Task: estimate the HSE06 result for UCu2Si2 (P4/nmm) (remark: another spin order may be lower).
Answer: magnetic moment per formula unit 2.16 μB